Simulation summary

When amorphous Al-Si-P-O (cation ratio Al:Si:P = 45:43:12) is calculated with r²SCAN+rVV10 (remark: a learned potential made the glass), the Cahill-Pohl minimum thermal conductivity at 300 K is 1.1 W/(m K), the Cahill-Pohl minimum thermal conductivity at high temperature is 1.3 W/(m K), the longitudinal speed of sound is 6.20 km/s and the transverse speed of sound is 3.65 km/s.
We ran r²SCAN+rVV10 on amorphous Ta-La-Al-O (cation ratio Ta:La:Al = 60:23:17) (remark: a learned potential made the glass) and found that its Cahill-Pohl minimum thermal conductivity at 300 K is 0.79 W/(m K), its Cahill-Pohl minimum thermal conductivity at high temperature is 0.85 W/(m K), its longitudinal speed of sound is 4.32 km/s and its transverse speed of sound is 2.23 km/s.
When amorphous Al12.7Hf8.7Si8.7Zr6.2O57.9N5.7 is calculated with r²SCAN+rVV10 (remark: a learned potential made the glass), the Cahill-Pohl minimum thermal conductivity at 300 K is 1.1 W/(m K), the Cahill-Pohl minimum thermal conductivity at high temperature is 1.2 W/(m K), the longitudinal speed of sound is 5.70 km/s and the transverse speed of sound is 3.01 km/s.
We ran r²SCAN+rVV10 on amorphous Si-La-Zr-O (cation ratio Si:La:Zr = 54:40:6) (remark: a learned potential made the glass) and found that its Cahill-Pohl minimum thermal conductivity at 300 K is 0.87 W/(m K), its Cahill-Pohl minimum thermal conductivity at high temperature is 0.96 W/(m K), its longitudinal speed of sound is 4.90 km/s and its transverse speed of sound is 2.62 km/s.
We ran r²SCAN+rVV10 on amorphous Al-Mg-Zr-O (cation ratio Al:Mg:Zr = 66:22:12) (remark: a learned potential made the glass) and found that its Cahill-Pohl minimum thermal conductivity at 300 K is 1.3 W/(m K), its Cahill-Pohl minimum thermal conductivity at high temperature is 1.7 W/(m K), its longitudinal speed of sound is 7.20 km/s and its transverse speed of sound is 3.94 km/s.
We ran r²SCAN+rVV10 on amorphous Ta-La-Nb-O (cation ratio Ta:La:Nb = 50:25:25) (remark: a learned potential made the glass) and found that its Cahill-Pohl minimum thermal conductivity at 300 K is 0.75 W/(m K), its Cahill-Pohl minimum thermal conductivity at high temperature is 0.80 W/(m K), its longitudinal speed of sound is 4.15 km/s and its transverse speed of sound is 2.20 km/s.
When amorphous Si0.429C0.238N0.333:H (16 at.% H, 2.019 g/cc) is calculated with r²SCAN+rVV10 (remark: a learned potential made the glass), the Cahill-Pohl minimum thermal conductivity at 300 K is 1.3 W/(m K), the Cahill-Pohl minimum thermal conductivity at high temperature is 1.7 W/(m K), the longitudinal speed of sound is 7.98 km/s and the transverse speed of sound is 4.90 km/s.
We ran r²SCAN+rVV10 on amorphous Ge28Sb5Se43Te24 (remark: a learned potential made the glass; its conductivities tend to be high) and found that its Cahill-Pohl minimum thermal conductivity at 300 K is 0.26 W/(m K), its Cahill-Pohl minimum thermal conductivity at high temperature is 0.26 W/(m K), its longitudinal speed of sound is 2.26 km/s and its transverse speed of sound is 1.23 km/s.